Task: estimate the r2SCAN+DMFT at 600 K with a fixed double counting result for cubic Mn-Pt-Cu compound MnPt6Cu [Fm-3m, #225].
Answer: resistivity's change with a tenth of the assumed scattering rate 69 %